Calculated properties

Compound & Space group & Functional & Absorption cross section per particle volume (C$_{abs}$/V) for a small sphere immersed in water, 400 to 700 nm [μm²/μm³] & Absorption cross section per particle volume (C$_{abs}$/V) for a small sphere immersed in water, 700 to 1350 nm [μm²/μm³] \\
\hline
SrNiPdSb$_{2}$ & P4/nmm & r2SCAN & 27 & 8.2 \\
PdCu$_{5}$Au$_{6}$ & Cmmm & r2SCAN & 26 & 3.3 \\
V2Ir2Pd & P4/mbm & r2SCAN & 8.0 & 3.8 \\
Y$_{2}$Sc$_{2}$Ga$_{2}$O & I4/mmm & r2SCAN & 22 & 4.9 \\
LaAl$_{2}$Ge$_{2}$ & I4/mmm & r2SCAN & 9.6 & 4.2 \\
Mg$_{3}$Ga$_{3}$Al & C2/m & r2SCAN & 7.0 & 4.2 \\
MoAl$_{12}$ & Im$\bar{3}$ & r2SCAN & 7.0 & 2.3 \\
CoRhAl2 & P4/mmm & r2SCAN & 18 & 6.6 \\
HfPdIn$_{5}$ & P4/mmm & r2SCAN & 13 & 4.4 \\
Ca$_{3}$Pt$_{3}$Si & C2/m & r2SCAN & 22 & 6.7 \\
HfZrPtCu & Amm2 & r2SCAN & 18 & 4.7 \\
TaRhPd & I4mm & r2SCAN & 6.2 & 5.0 \\
Sr2Pd4Bi3 & Cmce & r2SCAN & 21 & 7.1 \\
HgAs$_{2}$ & C2/m & r2SCAN+rVV10 & 8.3 & 2.7 \\
LaRhAl2 & Cmcm & r2SCAN & 18 & 5.9 \\
Hf6AlN & R-3 & r2SCAN & 15 & 5.1 \\
Hf$_{5}$Ni$_{2}$Pt & Ibam & r2SCAN & 16 & 4.5 \\
Ca$_{3}$Au$_{4}$Bi & R$\bar{3}$m & r2SCAN & 19 & 4.7 \\
Ce$_{3}$Al & P6$_{3}$/mmc & r2SCAN & 13 & 3.8 \\
La$_{2}$Ag$_{3}$ & I4/mmm & r2SCAN & 24 & 6.5 \\
HfNiSb & P$\bar{6}$m2 & r2SCAN & 12 & 6.3 \\
WAs$_{2}$ & Cmc2$_{1}$ & r2SCAN & 8.0 & 3.2 \\
LaGaAl & Pnma & r2SCAN & 12 & 4.4 \\
Y$_{3}$Se$_{2}$S & P$\bar{3}$m1 & r2SCAN & 57 & 4.1 \\
Er$_{2}$Mg$_{2}$Ru & I4/mmm & r2SCAN & 18 & 5.0 \\
AcPt$_{2}$Si$_{2}$ & P4/nmm & r2SCAN & 22 & 7.3 \\
TiMnRuRh & F$\bar{4}$3m & r2SCAN & 8.4 & 3.5 \\
NiMn$_{2}$S$_{4}$ & Fd$\bar{3}$m & r2SCAN & 18 & 11 \\
Ag$_{6}$Au$_{5}$Ga & Immm & r2SCAN & 31 & 1.5 \\
TiV2Sn & P42/mmc & r2SCAN & 13 & 4.4 \\
ZrCoNiIn & F$\bar{4}$3m & r2SCAN & 12 & 3.0 \\
SbTeSe$_{4}$ & P2/m & r2SCAN+rVV10 & 6.3 & 2.4 \\